{"formula": "HfNF", "sg": "Pmmn", "xc": "r2SCAN+rVV10", "volume of the unit cell [Å³]": 77.28, "number of atoms in the cell": 6, "volume per atom [Å³]": 12.88}
{"formula": "Np", "sg": "Im-3m", "xc": "PET-OMat-S (machine-learned potential)", "volume of the unit cell (2 atoms) [Å³]": 36.30, "volume per atom [Å³]": 18.15}